Simulation summary

| Crystal | Space group | Case | Functional | Remark | Result | experiment |
|---|---|---|---|---|---|---|
| perovskite YLaO3 | - | - | HSE06+BSE | doubtful | electron–hole binding energy of the lowest direct excitonic state 0.627 eV; energy of the first bright exciton 5.759 eV; refractive index at 589 nm including excitonic effects 2.079 | - |
| KSeO2F | P21/m | -0.8% uniaxial strain along [100] | G0W0+BSE | - | electron–hole binding energy of the lowest direct excitonic state 2.556 eV; energy of the first bright exciton 4.574 eV; refractive index at 589 nm including excitonic effects 1.587 | - |
| Rb2AsOF5 | I4mm | - | HSE06+BSE | - | electron–hole binding energy of the lowest direct excitonic state 2.926 eV; energy of the first bright exciton 2.550 eV | - |
| Ti3CO8 | P1, triclinic | - | HSE06+BSE | - | electron–hole binding energy of the lowest direct excitonic state 1.448 eV; energy of the first bright exciton 3.725 eV; refractive index at 589 nm including excitonic effects 1.866 | - |
| cubic SrF2 | Fm-3m | +4.5% shear strain between [001] and [110] | HSE06+BSE | - | electron–hole binding energy of the lowest direct excitonic state 1.282 eV; energy of the first bright exciton 7.811 eV; refractive index at 589 nm including excitonic effects 1.563 | unstrained SrF2 (Fm-3m): refractive index 1.433 (at 1050 nm) |
| MgZn2Cl6 | C2/m | -0.75% biaxial strain in the (001) plane | HSE06+BSE | - | electron–hole binding energy of the lowest direct excitonic state 1.024 eV; refractive index at 589 nm including excitonic effects 1.965 | - |
| SrGeF6 | Fm-3m | - | HSE06+BSE | - | electron–hole binding energy of the lowest direct excitonic state 3.216 eV; energy of the first bright exciton 6.416 eV; refractive index at 589 nm including excitonic effects 1.418 | - |
| KBTiO4 | I-4, tetragonal | - | HSE06+BSE | - | electron–hole binding energy of the lowest direct excitonic state 1.772 eV; energy of the first bright exciton 4.309 eV; refractive index at 589 nm including excitonic effects 1.836 | - |
| bromellite (BeO) | - | -3.6% uniaxial strain along [1-100] | HSE06+BSE | - | electron–hole binding energy of the lowest direct excitonic state 0.654 eV; energy of the first bright exciton 9.033 eV; refractive index at 589 nm including excitonic effects 1.790 | unstrained BeO (hexagonal, P63mc): refractive index 1.719 (293 K); unstrained BeO (wurtzite, P63mc): exciton binding energy 175 meV |
| n-butane (C4H10) | - | -1.2% biaxial strain in the (001) plane | HSE06+BSE | - | electron–hole binding energy of the lowest direct excitonic state 1.890 eV; energy of the first bright exciton 7.259 eV; refractive index at 589 nm including excitonic effects 1.644 | - |
| MgGeO3 | P21/m | - | HSE06+BSE | - | electron–hole binding energy of the lowest direct excitonic state 0.898 eV; energy of the first bright exciton 4.519 eV; refractive index at 589 nm including excitonic effects 1.762 | MgGeO3 (phase not stated): refractive index 1.759 (at 589 nm, greatest principal value) |
| GaSc4N5 | I-4 | - | HSE06+BSE | - | electron–hole binding energy of the lowest direct excitonic state 0.312 eV; refractive index at 589 nm including excitonic effects 2.643 | - |
| COSe | R3m, rhombohedral | - | HSE06+BSE | - | electron–hole binding energy of the lowest direct excitonic state 3.553 eV; energy of the first bright exciton 4.080 eV | - |
| Zn2KBO3Cl2 | R32, rhombohedral | - | HSE06+BSE | - | electron–hole binding energy of the lowest direct excitonic state 1.101 eV; energy of the first bright exciton 4.843 eV; refractive index at 589 nm including excitonic effects 1.674 | - |
| scheelite WSrO4 | I41/a, tetragonal | +1.5% uniaxial strain along [110], other dimensions held | HSE06+BSE | - | electron–hole binding energy of the lowest direct excitonic state 1.829 eV; energy of the first bright exciton 4.573 eV; refractive index at 589 nm including excitonic effects 1.940 | unstrained WSrO4 (scheelite, I41/a): refractive index 1.8947 (single crystal, at 589.3 nm, in the basal plane, minimum deviation prism) |
| InLiNa2Cl6 | R3, rhombohedral | - | HSE06+BSE | - | electron–hole binding energy of the lowest direct excitonic state 1.702 eV; energy of the first bright exciton 4.064 eV; refractive index at 589 nm including excitonic effects 1.820 | - |
| BSeCl | Amm2, orthorhombic | - | HSE06+BSE | - | electron–hole binding energy of the lowest direct excitonic state 1.003 eV; energy of the first bright exciton 1.918 eV | - |
| AgCa2LiBr6 | R3, rhombohedral | - | HSE06+BSE | - | electron–hole binding energy of the lowest direct excitonic state 0.826 eV; energy of the first bright exciton 3.815 eV; refractive index at 589 nm including excitonic effects 2.017 | - |
| YMg2SbO6 | R3, rhombohedral | - | HSE06+BSE | - | electron–hole binding energy of the lowest direct excitonic state 0.988 eV; energy of the first bright exciton 4.733 eV; refractive index at 589 nm including excitonic effects 1.915 | - |
| LuLa3O6 | P3m1, trigonal | at 5 GPa | HSE06+BSE | doubtful | electron–hole binding energy of the lowest direct excitonic state 0.562 eV; refractive index at 589 nm including excitonic effects 2.184 | - |
| H4NF | P-43m, cubic | +1.5% shear strain between [110] and [001] | HSE06+BSE | - | electron–hole binding energy of the lowest direct excitonic state 1.101 eV; energy of the first bright exciton 7.479 eV; refractive index at 589 nm including excitonic effects 1.613 | unstrained H4NF (solid, P63mc): refractive index 1.315 (at 589 nm) |
| COTe | R3m | at 0.5 GPa | HSE06+BSE | - | electron–hole binding energy of the lowest direct excitonic state 2.369 eV; energy of the first bright exciton 3.228 eV | - |
| ZnSc2GeN4 | I-4, tetragonal | - | HSE06+BSE | - | electron–hole binding energy of the lowest direct excitonic state 0.361 eV; refractive index at 589 nm including excitonic effects 2.561 | - |
| HCl3 | P21/m, monoclinic | - | HSE06+BSE | - | electron–hole binding energy of the lowest direct excitonic state 2.801 eV; energy of the first bright exciton 2.735 eV | - |